| Formula | Space group | Theory | Mean linear thermal expansion at 300 K by a learned potential [10⁻⁶/K] | Mean Grüneisen parameter at 300 K by a learned potential | Thermal pressure coefficient at 300 K by a learned potential [MPa/K] | Thermal expansion along a at 300 K by a learned potential [10⁻⁶/K] | Thermal expansion along b at 300 K by a learned potential [10⁻⁶/K] | Thermal expansion along c at 300 K by a learned potential [10⁻⁶/K] |
|---|---|---|---|---|---|---|---|---|
| rhombohedral In$_3$Au$_2$Li$_3$ | R3m, No. 160 | a learned potential, quasi-harmonic to first order, on a structure that the potential relaxed and DFT didn't | 22.3 | 2.08 | 4.57 | 22.3 | 22.3 | 22.4 |